Calculated properties

Sn₆In₂Mg (C2/m) by HSE => calculated E_g^SOC 0.00 eV